Calculations on the point defect Na_Mg in Mg2CdS3 (Cmc21) with r2SCAN, against HSE06's band edges yield an acceptor CTL w.r.t. VBM of 1.07 eV, a trap depth of the deepest defect level, relative to the nearest band edge of 1.07 eV, a defect PL peak position of 2.10 eV and a classical energy barrier to non-radiative capture at the defect of 2.12 eV.
With a hydrogen-like model (on r2SCAN+rVV10's band mass), we obtain for the point defect Be_B in AgBS2 (I-42d) (remark: a hydrogen-like estimate) an acceptor CTL w.r.t. VBM of 0.14 eV and a trap depth of the deepest defect level, relative to the nearest band edge of 0.14 eV.
Calculations on the point defect Ag_Mg in NiAs-type magnesium telluride (P63/mmc) with r2SCAN+rVV10, against HSE06's band edges yield an acceptor CTL w.r.t. VBM of 0.24 eV and a trap depth of the deepest defect level, relative to the nearest band edge of 0.24 eV.
With r2SCAN, against HSE06's band edges, we obtain for the point defect Sc_Sn in ilmenite-type magnesium metastannate an acceptor CTL w.r.t. VBM of 1.42 eV and a trap depth of the deepest defect level, relative to the nearest band edge of 1.42 eV.